C₉H₁₄N₄O₄ (No. 4) by r²SCAN+rVV10 → volume of the unit cell (Z = 2) 500.3 Å³
Ba₂AsTaO₆ (No. 225) by MACE-MPA-0 (machine-learned potential) → volume of the unit cell 588.2 Å³, number of formula units Z 4, volume per atom 14.70 Å³
Li₂MgB₄C₄ (No. 13) by r²SCAN+rVV10 → volume of the unit cell 184.8 Å³, number of formula units Z 2
potassium hydroxide (No. 14) by r²SCAN0 → volume of the unit cell (Z = 4) 161.3 Å³, volume per atom 13.44 Å³
BaSrZn4 (Immm) by SG4 → volume of the unit cell 307.3 Å³, number of formula units Z 2
thallium(III) chloride (No. 12) by r²SCAN+rVV10 → volume of the unit cell 442.6 Å³, number of atoms in the cell 16
Ta₆C (No. 162) by GGA-PBEsol → volume of the unit cell (Z = 1) 114.5 Å³
AgIn (Pm-3m) by PBEsol+D3(BJ) → volume of the unit cell 37.61 Å³, number of atoms in the cell 2
rock salt sodium fluoride (No. 225) by GGA-PBEsol → volume of the unit cell (Z = 4) 99.19 Å³
Ba₃(BO₃)As (No. 194) by r²SCAN+rVV10 → volume of the unit cell (16 atoms) 362.9 Å³, volume per atom 22.68 Å³
Ga₄PAs₃ (No. 38) by GGA-PBEsol → volume of the unit cell 351.8 Å³, number of formula units Z 2
Ba3Mg2ZnCu6 (C2/m) by r²SCAN → volume of the unit cell 576.2 Å³, number of atoms in the cell 24
Ti₃Fe₅ (No. 229) by GGA-PBEsol → volume of the unit cell 192.7 Å³, number of formula units Z 2
KNdCuWO₆ (No. 11) by HSE → volume of the unit cell (Z = 2) 268.0 Å³
WICl₃ (No. 71) by HSEsol → volume of the unit cell 552.8 Å³, number of formula units Z 4
Au2Bi (Fd-3m) by r²SCAN → volume of the unit cell (24 atoms) 522.6 Å³